formula & symmetry & method & result \\
\hline
Rh$_{3}$Ta$_{2}$Ti & Cmmm & DFT-r2SCAN & 3d-projected electron count per Ti site in the occupied bands 2.8; centre of gravity of the occupied Ti 3d states with respect to the Fermi energy -2.50 eV; 5d-projected electron count per Ta site in the occupied bands 3.9; centre of gravity of the occupied Ta 5d states with respect to the Fermi energy -2.80 eV; 4d-projected electron count per Rh site in the occupied bands 8.2; centre of gravity of the occupied Rh 4d states with respect to the Fermi energy -3.37 eV \\
orthorhombic Rb$_2$MoO$_2$F$_4$ & Ama2, no. 40 & DFT-r2SCAN & 2p-projected electron count per F site in the occupied bands 5.6; occupied F 2p band center relative to the valence band maximum -2.25 eV \\
Ti$_{6}$PdMgS$_{12}$ & C2/m & DFT-r2SCAN & 4d-projected electron count per Pd site in the occupied bands 9.0; centre of gravity of the occupied Pd 4d states with respect to the Fermi energy -2.86 eV; 3d-projected electron count per Ti site in the occupied bands 2.7; centre of gravity of the occupied Ti 3d states with respect to the Fermi energy -3.55 eV; 3p-projected electron count per S site in the occupied bands 4.7; centre of gravity of the occupied S 3p states with respect to the Fermi energy -3.94 eV \\
GaPtIrMn & I$\bar{4}$m2 & DFT-r2SCAN & 4s-projected electron count per Ga site in the occupied bands 1.2; centre of gravity of the occupied Ga 4s states with respect to the Fermi energy -7.91 eV; 4p-projected electron count per Ga site in the occupied bands 2.4; centre of gravity of the occupied Ga 4p states with respect to the Fermi energy -4.73 eV \\
Rb2Hg2IrO6 & P-1 & DFT-r2SCAN & 2p-projected electron count per O site in the occupied bands 5.0; occupied O 2p band center relative to the valence band maximum -2.78 eV \\
AgBa$_{2}$P$_{2}$ & C2/m & r²SCAN+rVV10 & 5p-projected electron count per Ba site in the occupied bands 6.0; occupied Ba 5p band center relative to the valence band maximum -13.89 eV; 4d-projected electron count per Ag site in the occupied bands 9.8; occupied Ag 4d band center relative to the valence band maximum -5.56 eV; 3p-projected electron count per P site in the occupied bands 4.6; occupied P 3p band center relative to the valence band maximum -2.52 eV \\
KNiIO6 & P312 & DFT-r2SCAN & 2p-projected electron count per O site in the occupied bands 4.9; occupied O 2p band center relative to the valence band maximum -2.52 eV \\
Li3Ta12O31 & Pm & DFT-r2SCAN & 5d-projected electron count per Ta site in the occupied bands 2.3; centre of gravity of the occupied Ta 5d states with respect to the Fermi energy -5.26 eV; 2p-projected electron count per O site in the occupied bands 4.9; centre of gravity of the occupied O 2p states with respect to the Fermi energy -4.00 eV \\
quadruple perovskite TmCu3Fe4O12 & Im-3 & r²SCAN+U & 2p-projected electron count per O site in the occupied bands 5.1; occupied O 2p band center relative to the valence band maximum -3.09 eV \\
Bi$_{6}$MgO$_{20}$P$_{4}$ & P$\bar{1}$ & DFT-r2SCAN & 6s-projected electron count per Bi site in the occupied bands 1.8; occupied Bi 6s band center relative to the valence band maximum -7.86 eV; 6p-projected electron count per Bi site in the occupied bands 1.3; occupied Bi 6p band center relative to the valence band maximum -3.65 eV; 3p-projected electron count per P site in the occupied bands 1.0; occupied P 3p band center relative to the valence band maximum -5.09 eV \\
La10Ge3Bi3 & P-62m & DFT-r2SCAN & 4p-projected electron count per Ge site in the occupied bands 3.0; centre of gravity of the occupied Ge 4p states with respect to the Fermi energy -1.49 eV; 6s-projected electron count per Bi site in the occupied bands 1.5; centre of gravity of the occupied Bi 6s states with respect to the Fermi energy -10.93 eV; 6p-projected electron count per Bi site in the occupied bands 3.5; centre of gravity of the occupied Bi 6p states with respect to the Fermi energy -2.56 eV \\
Y5Sb2Te2 & Cmce & r²SCAN+rVV10 & 5s-projected electron count per Te site in the occupied bands 1.6; centre of gravity of the occupied Te 5s states with respect to the Fermi energy -12.68 eV; 5p-projected electron count per Te site in the occupied bands 4.4; centre of gravity of the occupied Te 5p states with respect to the Fermi energy -4.41 eV \\